DFT results

## NaCuO2 (Pnnm), temperature: 300
r2SCAN+U results
κ<sub>ph</sub> ∥ c (300 K, BTE, r2SCAN with Hubbard U): 35.79 W/m-K